Simulation summary

zinc-blende SiGe
functional: GFN1-xTB (tight binding)
unit cell volume: 185.2 Å³
number of formula units Z: 4

BaTi4O6 [P4/mmm]
functional: r²SCAN
conventional cell volume (Z = 1): 132.4 Å³
volume per atom: 12.04 Å³

Bi$_{2}$Sn$_{6}$AuPd [P2, #3]
functional: GGA-PBEsol
volume of the conventional unit cell: 252.3 Å³
number of formula units Z: 1

AlGa$_{2}$NSb$_{2}$ [P3m1, #156]
functional: DFT-LDA
unit cell volume (Z = 1): 133.2 Å³
volume per atom: 22.21 Å³

ZrTa2C3 [C2/c]
functional: MACE-MPA-0 (machine-learned potential)
volume of the conventional unit cell (Z = 4): 281.2 Å³

Na2O [Fm-3m]
functional: PET-OMAD-S (machine-learned potential)
unit cell volume (12 atoms): 170.1 Å³

AlGaO$_{3}$ [I4/mcm, #140]
functional: GGA-PBEsol
volume of the unit cell (20 atoms): 187.7 Å³

rutile niobium dioxide
functional: RPBE
unit-cell volume: 73.12 Å³
number of formula units Z: 2
volume per atom: 12.19 Å³

Sn$_{3}$Ge$_{2}$C$_{7}$ [P3m1, #156]
functional: GGA-PBEsol
conventional cell volume: 157.8 Å³
number of formula units Z: 1
volume per atom: 13.15 Å³

AuCu3-type Ir$_{3}$U
functional: r²SCAN
conventional cell volume (4 atoms): 65.17 Å³

Al$_{2}$Ga$_{2}$InSb$_{5}$ [Cm, #8]
functional: GGA-PBE
unit cell volume: 625.9 Å³
number of formula units Z: 2
volume per atom: 31.29 Å³

Ti2Te [P63/mmc]
functional: HISS
unit cell volume: 116.9 Å³
number of formula units Z: 2

Ga$_{6}$As$_{5}$Sb [P$\bar{4}$m2, #115]
functional: r2SCAN+D3(BJ)-ATM
cell volume (12 atoms): 281.2 Å³

SnTiS$_{4}$ [C2/m, #12]
functional: PBE+D3(BJ)
unit cell volume (12 atoms): 245.3 Å³

Ag$_{6}$YSc [R$\bar{3}$m, #166]
functional: GGA-PBEsol
cell volume V (hexagonal axes): 446.7 Å³
number of formula units Z: 3
volume per atom: 18.61 Å³

Ga$_{5}$Mn$_{2}$Sc [I4/mmm, #139]
functional: r²SCAN
unit cell volume: 248.6 Å³
number of formula units Z: 2

Pt$_{8}$Hf [C2/m, #12]
functional: GGA-PBEsol
conventional cell volume: 277.1 Å³
number of formula units Z: 2

Cs3Be2Cl8 [R-3m]
functional: r2SCAN+rVV10
volume of the conventional unit cell (hexagonal axes): 1140 Å³
number of atoms in the cell: 39
volume per atom: 29.24 Å³

CrAg$_{3}$Cl$_{8}$ [C222, #21]
functional: r2SCAN+U+rVV10
unit cell volume: 562.8 Å³
number of formula units Z: 2

phenacite-type germanium nitride
functional: GGA-PBE
unit cell volume (Z = 2): 178.2 Å³
volume per atom: 12.73 Å³

CuNb2CS2 [P3m1]
functional: r²SCAN
cell volume V (Z = 1): 88.08 Å³
volume per atom: 14.68 Å³

V$_{3}$Sr$_{3}$Ba$_{2}$O$_{13}$ [P6$_{3}$/m, #176]
functional: r2SCAN+U
cell volume: 690.5 Å³
number of atoms in the cell: 42
volume per atom: 16.44 Å³

ordered Ta$_{0.5}$Nb$_{0.5}$WS$_{4}$ [Cmm2, #35]
functional: GGA-PBEsol
unit cell volume: 460.1 Å³
number of atoms in the cell: 24

GaCd$_{2}$CsSe$_{4}$ [I$\bar{4}$2m, #121]
functional: r²SCAN
remark: doubtful: a reported test of magnetic order or of stability may not show what is said of it
conventional cell volume (Z = 2): 474.7 Å³
volume per atom: 29.67 Å³